DFT results

Formula  Symmetry  Method  Result
La4Zn2O  I4/mmm  r2SCAN+rVV10  unit-cell volume (14 atoms) 372.4 Å³; volume per atom 26.60 Å³
MgZnNBr  R3m  LDA  unit cell volume (hexagonal axes) 173.7 Å³; number of atoms in the cell 12; volume per atom 14.48 Å³
GaAlP2  P3m1  PBE  unit cell volume 83.46 Å³; number of atoms in the cell 4
BaCaF2  R-3m  PET-MAD-S 1.6 (machine-learned potential)  unit cell volume (hexagonal axes) 319.5 Å³; number of formula units Z 3
CaPoF6  R-3  r2SCAN+rVV10  unit cell volume (hexagonal axes, 24 atoms) 395.3 Å³
Sr2CuGa  R3m  PET-OMat-S (machine-learned potential)  unit-cell volume (hexagonal axes) 403.3 Å³; number of atoms in the cell 12; volume per atom 33.61 Å³
AlF3  P-1  r2SCAN  unit cell volume (32 atoms) 360.0 Å³; volume per atom 11.25 Å³
ordered LiTa0.5Nb0.5O3  R3  PW91  unit cell volume (hexagonal axes) 344.4 Å³; number of atoms in the cell 30
Cu2O  Pn-3m  rigid-ion Morse (force field)  cell volume V 77.87 Å³; number of atoms in the cell 6
Ti3TaC3  Cmcm  MACE-MPA-0 (machine-learned potential)  volume of the unit cell 325.8 Å³; number of formula units Z 4
VTaNbC3  I4mm  LDA  unit-cell volume (12 atoms) 121.8 Å³
Be4P2Te  P42/nmc  r2SCAN+rVV10  volume of the conventional unit cell (14 atoms) 218.4 Å³